Simulation summary

1. ZnMnSr₂O₂Te₂ [Cm]: r2SCAN+rVV10 directionally averaged hole effective mass (harmonic mean) 0.784 m_e, highest spin magnetic moment among all atomic sites 3.841 Bohr magnetons